First-principles data

We ran r²SCAN on CdZn3Te4 [P-4m2] (-1.6% biaxial strain in the (001) plane) and found that its lowest optical phonon at the zone centre (negative if imaginary) is 36.73 cm⁻¹, its mean electronic relative permittivity is 7.800 and its long-wavelength refractive index (mean over directions) is 2.793.

We ran GGA-PBEsol on Na2KSbSe3S [Cm, No. 8] and found that its lowest optical phonon at the zone centre (negative if imaginary) is 54.12 cm⁻¹.

When WTaSSe3 [P3m1, No. 156] is calculated with optB88-vdW, the lowest optical phonon at the zone centre (negative if imaginary) is 21.04 cm⁻¹.

When tetragonal yttrium dicarbide [I4/mmm, No. 139] (uniaxial ε_[110] = +2%, ε⊥ = 0) is calculated with CHGNet 0.3.0 (machine-learned potential), the lowest optical phonon at the zone centre (negative if imaginary) is 62.66 cm⁻¹.

When InAl4P3Se3 [Pmm2, No. 25] (in the unit cell of Al4GaP3Se3) is calculated with r2SCAN+D3(BJ)-ATM, the lowest optical phonon at the zone centre (negative if imaginary) is 50.17 cm⁻¹, the mean electronic relative permittivity is 6.726 and the long-wavelength refractive index (mean over directions) is 2.593.

When δ-SnAu is calculated with r²SCAN, the lowest optical phonon at the zone centre (negative if imaginary) is 48.96 cm⁻¹, the resistivity from phonons at 300 K (in the basal plane) is 10.78 μΩ cm, the resistivity from phonons at 300 K (along c) is 14.86 μΩ cm, the electron-phonon coupling constant λ is 0.541 and the electrons' mean free path at 300 K is 9.763 nm. In the lab, it shows a resistivity of 8 μΩ cm (298 K) and a resistivity of 11.1 μΩ cm (298 K).

When BeMgGe2P4 [I-4, No. 82] ((110) in-plane biaxial strain of +1%) is calculated with r²SCAN, the lowest optical phonon at the zone centre (negative if imaginary) is 126.0 cm⁻¹.

When PdV3Ti2 [R-3m, No. 166] (in the unit cell of Ti2V3Ni) is calculated with r²SCAN, the lowest optical phonon at the zone centre (negative if imaginary) is 160.1 cm⁻¹.

When ZnSnS2 [P6_3mc, No. 186] is calculated with optB88-vdW, the lowest optical phonon at the zone centre (negative if imaginary) is 30.43 cm⁻¹.

We ran HSE06 on Rh2MgCa2 [Immm, No. 71] and found that its lowest optical phonon at the zone centre (negative if imaginary) is 88.28 cm⁻¹.

When trigonal silver fulminate (AgNCO) [R-3] is calculated with r²SCAN, the lowest optical phonon at the zone centre (negative if imaginary) is 19.56 cm⁻¹, the mean electronic relative permittivity is 3.527, the long-wavelength refractive index (mean over directions) is 1.878 and the birefringence (extraordinary less ordinary index) is 0.359.

We ran PET-OMat-S (machine-learned potential) on YInSc2N4 [Cm, No. 8] and found that its lowest optical phonon at the zone centre (negative if imaginary) is 118.1 cm⁻¹.